Calculated properties

NdFe4B4 [P4_2/n] / r2SCAN+DMFT at 600 K with a fixed double counting (remark: 4f levels left out; 4f moments left out) / proportion of states on the magnetic ions at the poorer edge of the DMFT band gap, defined as 0 if the gap is absent or set by a broad band 0.00 % / mean persistent Fe moment (DMFT) 0.32 μ_B
MgMnCo4 [F-43m], double counting: fixed, bands: r2scan, kelvin: 600 / r2SCAN+DMFT at 600 K with a fixed double counting / proportion of states on the magnetic ions at the poorer edge of the DMFT band gap, defined as 0 if the gap is absent or set by a broad band 0.00 %